When ferrous orthotitanate in C2/c, #15 is calculated with r2SCAN+U shifted to the HSE06 gap, the theoretical onset above band gap is 0.73 eV, the onset of direct absorption at 10 per μm is 2.35 eV, the direct absorption at 589 nm is 3.3 per μm and the efficiency of an ideal solar cell 0.5 μm thick by direct absorption is 17.7 %. When Ag3Bi3TiSe8 in R-3m, #166 is calculated with r2SCAN shifted to the HSE06 gap + spin-orbit coupling, the theoretical onset above band gap is 0.07 eV, the onset of direct absorption at 10 per μm is 1.06 eV, the direct absorption at 589 nm is 50 per μm and the efficiency of an ideal solar cell 0.5 μm thick by direct absorption is 24.6 %. We ran r2SCAN+U shifted to the HSE06 gap on trivanadium heptaoxide in C2/c, #15 and found that its theoretical onset above band gap is 0.60 eV, its onset of direct absorption at 10 per μm is 4.17 eV, its direct absorption at 589 nm is 0.00 per μm and its efficiency of an ideal solar cell 0.5 μm thick by direct absorption is 7.9 %. When Ca5Po4Se in Immm, #71 is calculated with r2SCAN shifted to the HSE06 gap + spin-orbit coupling, the theoretical onset above band gap is 1.07 eV, the onset of direct absorption at 10 per μm is 2.73 eV, the direct absorption at 589 nm is 0.18 per μm and the efficiency of an ideal solar cell 0.5 μm thick by direct absorption is 8.7 %.